MgO5V2 (space group Cmcm, orthorhombic), start: r²SCAN | spin-polarised G₀W₀@r2SCAN (with r2SCAN+U's spin-orbit coupling added) | spin–orbit-corrected G₀W₀(r²SCAN) bandgap: 3.51 eV | energy separation between spin-up and spin-down conduction band minima from single-shot GW on r2SCAN with SOC: 0.00 eV | spin-orbit-corrected offset of the lowest empty d level above E_C in single-shot GW starting from r2SCAN: 0.00 eV
Ba2CrMn2O2P2 (space group I4/mmm, tetragonal), start: r²SCAN | spin-polarised G₀W₀@r2SCAN (with PBEsol+U's spin-orbit coupling added) | spin–orbit-corrected G₀W₀(r²SCAN) bandgap: 1.11 eV | energy separation between spin-up and spin-down conduction band minima from single-shot GW on r2SCAN with SOC: 0.00 eV | spin-orbit-corrected offset of the lowest empty d level above E_C in single-shot GW starting from r2SCAN: 0.00 eV